{"compound": "rhombohedral V₃Ru₅CuGe", "space_group": "R3̄m", "method": "r2SCAN meta-GGA", "shear modulus [GPa]": 113, "Young's modulus [GPa]": 296}
{"compound": "diamond cubic Si", "space_group": "Fd-3m", "system": "Sb on Si's site next to interstitial H", "method": "HSE06 hybrid DFT", "net spin moment (charge +2) [μB]": 0, "net spin moment (charge 0) [μB]": 0}
{"compound": "orthorhombic NbWMo₄(1 0 0) surface", "space_group": "Cmm2", "system": "7.9 Å slab", "method": "r2SCAN+SOC", "work function [eV]": 3.9}
{"compound": "TlSe-type InGaSe2", "space_group": "I4/mcm", "method": "r2SCAN+rVV10", "magnetic moment [μB per atom]": 0.0}
{"compound": "CaScIrO6", "space_group": "P-31c", "method": "HSE06 hybrid DFT", "sizes of the largest moments within atomic spheres (Ir) [μB]": 0.80, "sizes of the largest moments within atomic spheres (O) [μB]": 0.12}
{"compound": "Cs2RbOsO4", "space_group": "C2", "method": "HSE06 hybrid DFT", "theoretical band gap [eV]": 1.7}
{"compound": "trigonal ditungsten carbide (W₂C)", "space_group": "P3̄1m", "system": "300 K", "method": "r2SCAN meta-GGA", "median free path (heat carriers) [nm]": 40, "median speed (heat carriers) [km/s]": 2.0, "median lifetime (heat carriers) [ps]": 27}
{"compound": "h-BN", "space_group": "P63/mmc", "system": "interstitial H next to interstitial H", "method": "HSE06 hybrid DFT", "transition level above valence band (0/-2) [eV]": 4.88, "transition level below conduction band (0/-2) [eV]": 0.67}
{"compound": "monoclinic RbAgCoCl₄", "space_group": "P2₁/m", "method": "HSE06 hybrid DFT", "theoretical band gap [eV]": 4.2}
{"compound": "triclinic C₁₀H₁₀Cl₆N₂O₂U", "space_group": "P1̄", "method": "r2SCAN+rVV10", "bulk over shear modulus": 3.05, "longitudinal sound speed [km/s]": 2.86, "transverse sound speed [km/s]": 1.37, "mean sound speed [km/s]": 1.54, "Debye temperature [K]": 189, "minimum lattice thermal conductivity [W/(m K)]": 0.53}
{"compound": "rhombohedral Ga₅Al₂As₄Sb₃", "space_group": "R3m", "method": "HSE06 hybrid DFT", "theoretical smallest direct gap [eV]": 0.291}
{"compound": "BiThTe", "space_group": "P4/nmm", "system": "(111) surface", "method": "r2SCAN+rVV10", "work function [eV]": 3.4}
{"compound": "β-KBiS₂(101̄4)/rhombohedral TlBiS₂(101̄4)", "method": "r2SCAN+rVV10", "work of separation [J/m²]": 0.734, "shortest distance across [Å]": 2.84, "interface dipole [eV]": -0.474}
{"compound": "cubic magnesium oxide (MgO)", "space_group": "Fm3̄m", "system": "substitutional Ti on the Mg site adjacent to substitutional B on the Mg site", "method": "r2SCAN meta-GGA", "remark": "B_Mg–Ti_Mg(-2) has rearranged away from the named sites; the host may rearrange around B_Mg–Ti_Mg(-2); some electrons of B_Mg–Ti_Mg(-2) may be the host's own; B_Mg–Ti_Mg(-3) can rearrange into a lower defect; B_Mg–Ti_Mg(-3) has rearranged away from the named sites; the host may rearrange around B_Mg–Ti_Mg(-3); some electrons of B_Mg–Ti_Mg(-3) may be the host's own; B_Mg–Ti_Mg can rearrange into a lower defect", "transition level above valence band (-2/-3) [eV]": 5.35}
{"compound": "tetragonal TaRh₂Pt", "space_group": "P4/mmm", "method": "r2SCAN meta-GGA", "colour CIELAB (L*)": 82, "colour CIELAB (a*)": 0.00, "colour CIELAB (b*)": 1, "colour CIELAB (C*)": 1}
{"compound": "tetragonal MgMnRhCu", "space_group": "I4̄m2", "method": "r2SCAN meta-GGA", "width of hyperbolic range [eV]": 0.00, "mean interband ε2 from 800 to 2500 nm": 48}